Calculated properties

Task: estimate the r2SCAN+rVV10 result for potassium tritelluride (Pnma, #62).
Answer: ρ_calc 4.16 g cm⁻³, decomposition energy ΔEd (compound minus competing phases) -29 meV atom⁻¹ and crystal binding energy relative to isolated atoms 2.73 eV per atom

Task: estimate the r2SCAN result for BaPd3Si2 (Imma).
Answer: ρ_calc 7.71 g cm⁻³, crystal binding energy relative to isolated atoms 4.67 eV per atom and density of states at the Fermi level 0.50 per eV per atom

Task: estimate the PBE result for Ga4 Ir4 K1 La1 (P4/mmm, #123).
Answer: ρ_calc 10.34 g cm⁻³, crystal binding energy relative to isolated atoms 4.93 eV per atom and density of states at the Fermi level 0.28 per eV per atom

Q: What does r2SCAN give for Al3 Ce1 Zn6 (P6/mmm, #191)?
A: The ρ_calc is 6.02 g cm⁻³, the decomposition energy ΔEd (compound minus competing phases) is 37 meV atom⁻¹, the crystal binding energy relative to isolated atoms is 2.58 eV per atom and the density of states at the Fermi level is 0.37 per eV per atom.

Task: estimate the r2SCAN result for Ba1 Cd1 O2 (Pnma, #62).
Answer: ρ_calc 6.91 g cm⁻³, decomposition energy ΔEd (compound minus competing phases) -22 meV atom⁻¹ and crystal binding energy relative to isolated atoms 4.25 eV per atom

Task: estimate the r2SCAN+rVV10 result for Ba4 O1 Rb1 Sb3 (I4/mcm, #140).
Answer: ρ_calc 5.11 g cm⁻³, decomposition energy ΔEd (compound minus competing phases) -32 meV atom⁻¹ and crystal binding energy relative to isolated atoms 3.90 eV per atom

Task: estimate the r2SCAN result for Ba1 Ca1 Pb1 (P-62m, #189).
Answer: ρ_calc 5.44 g cm⁻³, decomposition energy ΔEd (compound minus competing phases) 43 meV atom⁻¹, crystal binding energy relative to isolated atoms 3.05 eV per atom and density of states at the Fermi level 0.01 per eV per atom

Q: What does r2SCAN+rVV10 give for tin(II) bromide (I41/amd, #141)?
A: The ρ_calc is 4.45 g cm⁻³, the decomposition energy ΔEd (compound minus competing phases) is 68 meV atom⁻¹ and the crystal binding energy relative to isolated atoms is 2.91 eV per atom.
Experimentally, SnBr2 (Pnma) has a density of 4.92 g/cm³ and a cohesive energy of 193 kcal/mol (298 K).

Task: estimate the r2SCAN result for LiRhSn4 (I4/mcm).
Answer: ρ_calc 7.73 g cm⁻³, decomposition energy ΔEd (compound minus competing phases) -9 meV atom⁻¹, crystal binding energy relative to isolated atoms 3.67 eV per atom and density of states at the Fermi level 0.21 per eV per atom

Task: estimate the r2SCAN result for HfVCo (Cmcm).
Answer: ρ_calc 10.92 g cm⁻³, decomposition energy ΔEd (compound minus competing phases) 48 meV atom⁻¹, crystal binding energy relative to isolated atoms 5.48 eV per atom and density of states at the Fermi level 0.78 per eV per atom

Q: What does PBE give for Al1 F6 Li1 Rb2 (R-3m, #166) (spin-restricted)?
A: The ρ_calc is 3.69 g cm⁻³ and the crystal binding energy relative to isolated atoms is 4.53 eV per atom.

Task: estimate the r2SCAN result for Cr3 Mo2 Si1 (P63/mmc, #194).
Answer: ρ_calc 8.11 g cm⁻³, decomposition energy ΔEd (compound minus competing phases) 143 meV atom⁻¹, crystal binding energy relative to isolated atoms 4.45 eV per atom and density of states at the Fermi level 0.86 per eV per atom

Q: What does r2SCAN give for Eu2 F6 Mg1 (P-3m1, #164)?
A: The ρ_calc is 6.49 g cm⁻³, the decomposition energy ΔEd (compound minus competing phases) is 55 meV atom⁻¹ and the crystal binding energy relative to isolated atoms is 5.21 eV per atom.

Q: What does r2SCAN+rVV10 give for Cl4 Hg1 N2 Ti2 (P21/c, #14)?
A: The ρ_calc is 4.20 g cm⁻³ and the crystal binding energy relative to isolated atoms is 4.34 eV per atom.

Task: estimate the r2SCAN result for Rh1 Sn1 U1 (P-62m, #189).
Answer: ρ_calc 11.90 g cm⁻³, decomposition energy ΔEd (compound minus competing phases) -91 meV atom⁻¹, crystal binding energy relative to isolated atoms 5.37 eV per atom and density of states at the Fermi level 0.83 per eV per atom

Task: estimate the r2SCAN result for Ba1 O6 Sb2 Sr1 (R3, #146).
Answer: ρ_calc 6.31 g cm⁻³, decomposition energy ΔEd (compound minus competing phases) 125 meV atom⁻¹ and crystal binding energy relative to isolated atoms 4.78 eV per atom